| Formula | Symmetry | Case | Method | Remark | Result | experiment |
|---|---|---|---|---|---|---|
| YNi₂SiP | #107 | - | MACE-MPA-0 (machine-learned potential) | without LO-TO splitting | highest-frequency Γ mode without LO–TO splitting 372 cm⁻¹ | - |
| Cs2LaPu3O12 | C2/m | - | r²SCAN | - | VB effective density of states at room temperature 3.2e+20 cm^-3; splitting between the top valence band and the next same-spin band 0.01 eV; energy separation between the spin-up and spin-down valence-band maxima 0.59 eV | - |
| HfTi₃Ta₄Si₄ | #38 | - | GGA-PBEsol | - | E_form -0.6 eV per atom | - |
| La₆Sb₃As₂Te | #12 | - | r2SCAN+rVV10 | - | Fermi-level DOS including spin-orbit effects 0.22 per eV per atom | - |
| Ag₂GaAlTe₄ | #82 | - | PBEsol, with HSE06's band energies | - | weighted electron mobility 73 cm2/V·s; mobility of electrons along the unique axis c of a uniaxial crystal 1700 cm2/V·s | - |
| K₂Cu₂PuTe₄ | #12 | - | r2SCAN+rVV10 | - | average Bader volume of K 22.1 Å³; average Bader volume of Cu 15.7 Å³; average Bader volume of Pu 21.7 Å³; average Bader volume of Te 42.2 Å³ | - |
| α-molybdenum ditelluride | - | uniaxial ε_[0001] = -1.5%, ε⊥ = 0 | r2SCAN+rVV10 | - | mean distance to the closest neighbouring atom 2.722 Å; shortest Te–neighbor distance in the first coordination shell 2.722 Å; maximum first-shell bond length around tellurium 2.722 Å | - |
| AgAuNb₂S₄ | #164 | - | HSE06 | - | calculated band gap Eg 0.2 eV | - |
| TiSi₂O₆ | #61 | - | r²SCAN | - | electron density-of-states effective mass 13 m_0; effective density of states in the conduction band at room temperature 1.2e+21 cm^-3; gap to the next-higher conduction band 0.00 eV; effective mass of holes 3.3 m_0; hole density-of-states effective mass 5.2 m_0; VB effective density of states at room temperature 3e+20 cm^-3 | - |
| BaSn₃O₄ | #190 | - | r²SCAN | - | Pugh ratio (K/G) 1.76; P-wave velocity VP 3.45 km/s; transverse elastic wave velocity vt 1.96 km/s; average sound speed v_avg 2.18 km/s; Debye temperature TD 241 K; minimum lattice thermal conductivity 0.57 W/m-K | - |
| LiMoS2 | P-1 | holes | HSE06 + SOC | - | thermoelectric power at 600 K and a carrier density of 1e+18 cm⁻³ 782 μV/K; thermoelectric power at 600 K and a carrier density of 1e+19 cm⁻³ 584 μV/K; thermoelectric power at 600 K and a carrier density of 1e+20 cm⁻³ 386 μV/K; thermoelectric power at 600 K and a carrier density of 1e+21 cm⁻³ 188 μV/K | - |
| W2Mo4RuRh | Pmmm | - | HSE06 | doubtful: it includes the strain energy of another functional's geometry | E_form 0.1 eV per atom | - |
| CaLa₂Zn(001) surface | #71 | 6.1 Å thick film | LDA | doubtful | DOS near EF (about ±0.2 eV) 1.578 states/eV per atom | - |
| AgNpZrS4 | Imma | - | r²SCAN | - | Fermi-level DOS including spin-orbit effects 0.17 per eV per atom | - |
| Ta₆AlC₆O₂ | #115 | - | r²SCAN | - | density ρ 12.04 g/cm^3; energy relative to the most stable decomposition products 61 meV atom⁻¹; E_coh 8.01 eV per atom; density of states at the Fermi level 0.19 per eV per atom | - |
| YbPO₄ (ytterbium phosphate) | #88 | evaluated at temperature T = 300 K | r²SCAN | - | phonon frequency at which cumulative κ_lat reaches 50% of the total 67 cm⁻¹; phonon frequency at which cumulative κ_lat reaches 90% of the total 286 cm⁻¹ | - |
| KAgTiTe₃ | #11 | - | r2SCAN+rVV10 | - | electric field gradient (EFG) Vzz at titanium nuclei -2.50 ×10²¹ V/m²; asymmetry parameter of the electric field gradient at Ti 0.05; Ti NQCC (absolute value) 15.0 MHz; highest pure quadrupole resonance frequency of titanium 3.20 MHz | - |
| bilayer with HfS₂ on top of ZrS₃ | - | - | r2SCAN+rVV10 with HSE06 band edges | this method failed a lab check: barrier for holes | ΔEv (ZrS₃ relative to HfS₂) 0.208 eV | - |
| HfNb₂Si₂ | #127 | - | r²SCAN | - | average Bader volume of Hf 14.9 Å³; average Bader volume of Nb 15.9 Å³; average Bader volume of Si 17.7 Å³ | - |
| SmZn₃ | #62 | - | r²SCAN | - | dNN(Zn–Zn) 2.55 Å; minimum samarium–zinc bond distance d_min 3.02 Å | - |
| Ti₃Si₅Ge | #5 | - | HSE06 | - | calculated band gap Eg 0.0 eV | - |
| SrAlSiH | P3m1 | - | r²SCAN | - | wavenumber of the highest-lying longitudinal polar phonon 1356 cm⁻¹ | - |
| colquiriite-type LiSAF | - | - | G0W0@r2SCAN | - | calculated G0W0 band gap 12.66 eV | optical gap 10.4 eV (optical absorption edge) |
| CsB3H8 | Cmcm | - | r²SCAN | - | E_form -0.3 eV per atom | - |